{"compound": "orthorhombic NiCo2", "space_group": "No. 63", "method": "r2SCAN + spin-orbit coupling", "MAE/V [MJ/m³]": 1.07, "magnetic anisotropy ΔE [meV per magnetic atom]": 0.071, "μ₀H_a [T]": 1.7, "magnetic hardness parameter": 0.74, "theoretical maximum energy product [kJ/m³]": 485, "spin-only magnetisation [T]": 1.56}
{"compound": "trigonal Sn4AgAuPd2", "space_group": "No. 164", "method": "HSE06", "lowest Γ-point phonon frequency excluding acoustic modes (imaginary reported as negative) [cm-1]": 50.04}
{"compound": "tetragonal CdMgTe2", "space_group": "No. 115", "system": "substitutional lithium on the magnesium site", "method": "DD-RSH-CAM", "remark": "further charges may be stable", "transition level ε(1+/1−) measured from the VBM [eV]": 0.47, "transition level ε(1+/1−) measured down from the CBM [eV]": 2.44}
{"compound": "monoclinic Rb2Ge3P3", "space_group": "No. 12", "method": "r2SCAN+rVV10 shifted to the HSE06 gap", "long-wavelength limit of the optical refractive index n∞": 2.75, "clamped-ion dielectric permittivity ε(∞)": 7.56, "optical constant n at 589 nm": 3.13, "long-wavelength refractive-index anisotropy": 0.281, "optical anisotropy Δn (589 nm)": 0.355, "absorption threshold for vertical transitions at α = 1 μm⁻¹ [eV]": 2.27}
{"compound": "Mn4ZnGaN2", "space_group": "P-6m2", "method": "r²SCAN", "formation energy [eV atom⁻¹]": -0.4}
{"compound": "monoclinic RbCsGeTeS2", "space_group": "No. 12", "method": "r2SCAN+rVV10", "energy above hull (E_hull) [meV/atom]": 34, "cohesive energy Ec [eV atom⁻¹]": 3.38, "volumetric mass density [g/cm3]": 3.68, "formation energy with SOC [eV atom⁻¹]": -0.996}
{"compound": "orthorhombic Pd4ZrSb", "space_group": "No. 65", "method": "r²SCAN", "bare Drude plasma energy [eV]": 4.43, "lowest bare plasma energy over all polarisations [eV]": 3.93, "lowest plasmon energy [eV]": 12.17, "solar absorptance αs (opaque) [%]": 49, "daylight transmittance of a 10 nm film [%]": 22, "width of the hyperbolic region [eV]": 0.00}
{"compound": "HfTiNb2", "space_group": "F-43m", "method": "r²SCAN", "mean-field estimate of the ordering temperature [K]": 750, "Curie-Weiss temperature θCW [K]": 561, "magnon bandwidth W [meV]": 295}